First-principles data

[r²SCAN+rVV10] K2PaNpSe4 (space group P2/m): plasma frequency = 1.00 eV, RMS Fermi velocity = 1.93 ×10⁵ m/s, electrical resistivity times electron MFP = 101 ×10⁻¹⁶ Ω m², lowest plasma frequency ωp = 0.68 eV, largest intraband plasma frequency = 1.28 eV, ρλ product along the best axis = 67.0 ×10⁻¹⁶ Ω m²
[DFT-r2SCAN] Mn2Co2NiPtGa2 (space group P-4m2): plasma frequency = 5.18 eV, RMS Fermi velocity = 7.05 ×10⁵ m/s, electrical resistivity times electron MFP = 13.9 ×10⁻¹⁶ Ω m², lowest plasma frequency ωp = 5.15 eV, largest intraband plasma frequency = 5.24 eV, ρλ product along the best axis = 13.8 ×10⁻¹⁶ Ω m²
[DFT-r2SCAN] GaPd3Sr3 (space group #12): plasma frequency = 2.67 eV, RMS Fermi velocity = 4.02 ×10⁵ m/s, electrical resistivity times electron MFP = 30.9 ×10⁻¹⁶ Ω m², lowest plasma frequency ωp = 1.97 eV, largest intraband plasma frequency = 3.09 eV, ρλ product along the best axis = 24.5 ×10⁻¹⁶ Ω m²
[DFT-r2SCAN] Sr6In3Al (space group P21/m): plasma frequency = 0.81 eV, RMS Fermi velocity = 2.00 ×10⁵ m/s, electrical resistivity times electron MFP = 177 ×10⁻¹⁶ Ω m², lowest plasma frequency ωp = 0.69 eV, largest intraband plasma frequency = 0.87 eV, ρλ product along the best axis = 146 ×10⁻¹⁶ Ω m²
[DFT-r2SCAN] Y2Pt4InGe3 (space group P-4m2): plasma frequency = 4.77 eV, RMS Fermi velocity = 5.70 ×10⁵ m/s, electrical resistivity times electron MFP = 12.8 ×10⁻¹⁶ Ω m², lowest plasma frequency ωp = 4.67 eV, largest intraband plasma frequency = 4.82 eV, ρλ product along the best axis = 11.7 ×10⁻¹⁶ Ω m²
[DFT-r2SCAN] Co3Y2Ge (space group #194): plasma frequency = 2.42 eV, RMS Fermi velocity = 2.81 ×10⁵ m/s, electrical resistivity times electron MFP = 26.0 ×10⁻¹⁶ Ω m², lowest plasma frequency ωp = 2.08 eV, largest intraband plasma frequency = 2.97 eV, ρλ product along the best axis = 19.1 ×10⁻¹⁶ Ω m²
[DFT-r2SCAN] Sr2PdPt3In4 (space group P-4m2): plasma frequency = 4.52 eV, RMS Fermi velocity = 6.28 ×10⁵ m/s, electrical resistivity times electron MFP = 15.8 ×10⁻¹⁶ Ω m², lowest plasma frequency ωp = 3.35 eV, largest intraband plasma frequency = 5.01 eV, ρλ product along the best axis = 12.6 ×10⁻¹⁶ Ω m²
[DFT-r2SCAN] Zr6O (space group P-31c): plasma frequency = 1.84 eV, RMS Fermi velocity = 2.55 ×10⁵ m/s, electrical resistivity times electron MFP = 39.8 ×10⁻¹⁶ Ω m², lowest plasma frequency ωp = 1.60 eV, largest intraband plasma frequency = 2.25 eV, ρλ product along the best axis = 26.7 ×10⁻¹⁶ Ω m²
[DFT-r2SCAN] InAg3 (space group #12): plasma frequency = 8.05 eV, RMS Fermi velocity = 13.1 ×10⁵ m/s, electrical resistivity times electron MFP = 10.3 ×10⁻¹⁶ Ω m², lowest plasma frequency ωp = 7.66 eV, largest intraband plasma frequency = 8.29 eV, ρλ product along the best axis = 9.61 ×10⁻¹⁶ Ω m²
[DFT-r2SCAN] La5Au3 (space group C2/m): plasma frequency = 1.88 eV, RMS Fermi velocity = 1.94 ×10⁵ m/s, electrical resistivity times electron MFP = 29.6 ×10⁻¹⁶ Ω m², lowest plasma frequency ωp = 1.72 eV, largest intraband plasma frequency = 2.13 eV, ρλ product along the best axis = 23.6 ×10⁻¹⁶ Ω m²
[r²SCAN+rVV10] Ti2VTe6 (space group C2/m): plasma frequency = 2.13 eV, RMS Fermi velocity = 3.98 ×10⁵ m/s, electrical resistivity times electron MFP = 48.1 ×10⁻¹⁶ Ω m², lowest plasma frequency ωp = 1.43 eV, largest intraband plasma frequency = 2.68 eV, ρλ product along the best axis = 29.4 ×10⁻¹⁶ Ω m²
[DFT-r2SCAN] Ir3Rh2Co2 (space group #12): plasma frequency = 4.43 eV, RMS Fermi velocity = 3.17 ×10⁵ m/s, electrical resistivity times electron MFP = 8.69 ×10⁻¹⁶ Ω m², lowest plasma frequency ωp = 3.10 eV, largest intraband plasma frequency = 6.02 eV, ρλ product along the best axis = 5.09 ×10⁻¹⁶ Ω m²
[DFT-r2SCAN] ZnAu5 (space group #12): plasma frequency = 7.89 eV, RMS Fermi velocity = 12.0 ×10⁵ m/s, electrical resistivity times electron MFP = 9.80 ×10⁻¹⁶ Ω m², lowest plasma frequency ωp = 7.31 eV, largest intraband plasma frequency = 8.32 eV, ρλ product along the best axis = 9.01 ×10⁻¹⁶ Ω m²
[DFT-r2SCAN] SnCuHf4C2 (space group #187): plasma frequency = 3.65 eV, RMS Fermi velocity = 3.43 ×10⁵ m/s, electrical resistivity times electron MFP = 14.5 ×10⁻¹⁶ Ω m², lowest plasma frequency ωp = 2.66 eV, largest intraband plasma frequency = 4.05 eV, ρλ product along the best axis = 12.3 ×10⁻¹⁶ Ω m²
[DFT-r2SCAN] AgPdHf (space group #107): plasma frequency = 4.39 eV, RMS Fermi velocity = 6.15 ×10⁵ m/s, electrical resistivity times electron MFP = 16.4 ×10⁻¹⁶ Ω m², lowest plasma frequency ωp = 3.97 eV, largest intraband plasma frequency = 4.58 eV, ρλ product along the best axis = 15.3 ×10⁻¹⁶ Ω m²
[DFT-r2SCAN] In4PtMg (space group #140): plasma frequency = 4.83 eV, RMS Fermi velocity = 7.25 ×10⁵ m/s, electrical resistivity times electron MFP = 16.7 ×10⁻¹⁶ Ω m², lowest plasma frequency ωp = 3.99 eV, largest intraband plasma frequency = 6.18 eV, ρλ product along the best axis = 11.4 ×10⁻¹⁶ Ω m²
[DFT-r2SCAN] Sn12Pt4Sr (space group #204): plasma frequency = 3.10 eV, RMS Fermi velocity = 4.56 ×10⁵ m/s, electrical resistivity times electron MFP = 26.6 ×10⁻¹⁶ Ω m²
[r²SCAN+rVV10] Nb2Ba3O7 (space group #65): plasma frequency = 3.29 eV, RMS Fermi velocity = 5.17 ×10⁵ m/s, electrical resistivity times electron MFP = 24.4 ×10⁻¹⁶ Ω m², lowest plasma frequency ωp = 0.39 eV, largest intraband plasma frequency = 4.07 eV, ρλ product along the best axis = 16.2 ×10⁻¹⁶ Ω m²
[DFT-r2SCAN] AuNiLaGe2 (space group #119): plasma frequency = 4.89 eV, RMS Fermi velocity = 6.42 ×10⁵ m/s, electrical resistivity times electron MFP = 13.6 ×10⁻¹⁶ Ω m², lowest plasma frequency ωp = 4.28 eV, largest intraband plasma frequency = 5.91 eV, ρλ product along the best axis = 9.77 ×10⁻¹⁶ Ω m²
[r²SCAN+rVV10] Pu3AgK4S8 (space group #12): plasma frequency = 0.33 eV, RMS Fermi velocity = 0.45 ×10⁵ m/s, electrical resistivity times electron MFP = 233 ×10⁻¹⁶ Ω m², lowest plasma frequency ωp = 0.06 eV, largest intraband plasma frequency = 0.43 eV, ρλ product along the best axis = 148 ×10⁻¹⁶ Ω m²
[DFT-r2SCAN] Y3RuPt2InSn2 (space group Amm2): plasma frequency = 3.26 eV, RMS Fermi velocity = 3.49 ×10⁵ m/s, electrical resistivity times electron MFP = 17.5 ×10⁻¹⁶ Ω m², lowest plasma frequency ωp = 2.72 eV, largest intraband plasma frequency = 3.91 eV, ρλ product along the best axis = 11.8 ×10⁻¹⁶ Ω m²
[DFT-r2SCAN] Bi3O5 (space group #12): plasma frequency = 2.29 eV, RMS Fermi velocity = 5.90 ×10⁵ m/s, electrical resistivity times electron MFP = 57.2 ×10⁻¹⁶ Ω m², lowest plasma frequency ωp = 0.25 eV, largest intraband plasma frequency = 3.81 eV, ρλ product along the best axis = 20.7 ×10⁻¹⁶ Ω m²
[DFT-r2SCAN] In2La2Ca (space group #127): plasma frequency = 1.98 eV, RMS Fermi velocity = 2.61 ×10⁵ m/s, electrical resistivity times electron MFP = 34.2 ×10⁻¹⁶ Ω m², lowest plasma frequency ωp = 1.38 eV, largest intraband plasma frequency = 2.82 eV, ρλ product along the best axis = 17.4 ×10⁻¹⁶ Ω m²
[DFT-r2SCAN] GaZn2Ti2 (space group #65): plasma frequency = 4.50 eV, RMS Fermi velocity = 4.28 ×10⁵ m/s, electrical resistivity times electron MFP = 10.9 ×10⁻¹⁶ Ω m², lowest plasma frequency ωp = 3.82 eV, largest intraband plasma frequency = 5.12 eV, ρλ product along the best axis = 8.29 ×10⁻¹⁶ Ω m²
[DFT-r2SCAN] Zr3Rh2Au3 (space group P-62m): plasma frequency = 3.49 eV, RMS Fermi velocity = 3.86 ×10⁵ m/s, electrical resistivity times electron MFP = 16.5 ×10⁻¹⁶ Ω m², lowest plasma frequency ωp = 2.89 eV, largest intraband plasma frequency = 4.46 eV, ρλ product along the best axis = 11.6 ×10⁻¹⁶ Ω m²
[DFT-r2SCAN] PtNb3Ta4 (space group #123): plasma frequency = 6.19 eV, RMS Fermi velocity = 6.46 ×10⁵ m/s, electrical resistivity times electron MFP = 8.73 ×10⁻¹⁶ Ω m², lowest plasma frequency ωp = 6.14 eV, largest intraband plasma frequency = 6.21 eV, ρλ product along the best axis = 8.63 ×10⁻¹⁶ Ω m²
[DFT-r2SCAN] TaNiIrAl (space group F-43m): plasma frequency = 2.88 eV, RMS Fermi velocity = 2.73 ×10⁵ m/s, electrical resistivity times electron MFP = 17.2 ×10⁻¹⁶ Ω m², transport spin polarisation = -71 %
[DFT-r2SCAN] MnCo2ZnC (space group P4/mmm): plasma frequency = 4.20 eV, RMS Fermi velocity = 3.39 ×10⁵ m/s, electrical resistivity times electron MFP = 10.7 ×10⁻¹⁶ Ω m², lowest plasma frequency ωp = 3.29 eV, largest intraband plasma frequency = 5.61 eV, ρλ product along the best axis = 5.27 ×10⁻¹⁶ Ω m²
[DFT-r2SCAN] ordered Cu2Ga0.5Al0.5 (space group #12): plasma frequency = 7.96 eV, RMS Fermi velocity = 11.8 ×10⁵ m/s, electrical resistivity times electron MFP = 9.42 ×10⁻¹⁶ Ω m², lowest plasma frequency ωp = 7.08 eV, largest intraband plasma frequency = 8.52 eV, ρλ product along the best axis = 8.60 ×10⁻¹⁶ Ω m²
[DFT-r2SCAN] InPt3Sr2Si4 (space group #115): plasma frequency = 4.93 eV, RMS Fermi velocity = 7.21 ×10⁵ m/s, electrical resistivity times electron MFP = 15.0 ×10⁻¹⁶ Ω m², lowest plasma frequency ωp = 3.72 eV, largest intraband plasma frequency = 5.43 eV, ρλ product along the best axis = 12.7 ×10⁻¹⁶ Ω m²
[DFT-r2SCAN] AlPtBiO6 (space group #163): plasma frequency = 0.83 eV, RMS Fermi velocity = 2.12 ×10⁵ m/s, electrical resistivity times electron MFP = 252 ×10⁻¹⁶ Ω m², lowest plasma frequency ωp = 0.79 eV, largest intraband plasma frequency = 0.86 eV, ρλ product along the best axis = 206 ×10⁻¹⁶ Ω m²
[DFT-r2SCAN] SnIrY (space group #62): plasma frequency = 3.87 eV, RMS Fermi velocity = 5.02 ×10⁵ m/s, electrical resistivity times electron MFP = 17.7 ×10⁻¹⁶ Ω m², lowest plasma frequency ωp = 2.98 eV, largest intraband plasma frequency = 4.40 eV, ρλ product along the best axis = 13.4 ×10⁻¹⁶ Ω m²